Simulation summary

Q: What does r2SCAN meta-GGA give for KAu2CrF6 (P-31m)?
A: The μ_0M (r2SCAN) is 0.00 T.